compound  symmetry  theory  remark  result
TaWC₂  R-3m, #166  DFT (LDA)  -  cell volume (hexagonal axes, Z = 3) 124.4 Å³
SrGeOSe₂  P2₁2₁2₁, #19  r²SCAN+rVV10  -  conventional cell volume 481.0 Å³; number of formula units Z 4
CaHF  F-43m  DFT-PBEsol  -  unit cell volume (Z = 4) 157.3 Å³; volume per atom 13.11 Å³
ZrZnSb₂  Pmmn, #59  DFT (r2SCAN)  -  unit cell volume 179.2 Å³; number of atoms in the cell 8
NiNb2O6  P42/mnm  MACE-MPA-0 (machine-learned potential)  -  unit cell volume 211.8 Å³; number of atoms in the cell 18
In4AsSb3  Amm2  DFT (LDA)  -  conventional cell volume 514.9 Å³; number of formula units Z 2; volume per atom 32.18 Å³
SrCa₂Sn₄  Immm, #71  DFT (r2SCAN)  -  conventional cell volume (Z = 2) 443.1 Å³
Nb₂CrB₂  P4/mbm, #127  DFT (LDA)  -  unit cell volume 109.9 Å³; number of formula units Z 2; volume per atom 10.99 Å³
ordered Sr₀.₅Ca₀.₅CoO₂  I4/mmm, #139  SevenNet-0 (machine-learned potential)  -  volume of the conventional unit cell (16 atoms) 209.6 Å³
Li₂NpZrO₆  R3, #146  DFT (r2SCAN)  -  unit-cell volume (hexagonal axes) 350.4 Å³; number of formula units Z 3
Zr3Al3C5  P63/mmc  PET-MAD-S 1.6 (machine-learned potential)  -  unit-cell volume (Z = 2) 269.4 Å³
MnFeSe₂  P-4m2, #115  DFT (LDA)  doubtful  cell volume (4 atoms) 68.57 Å³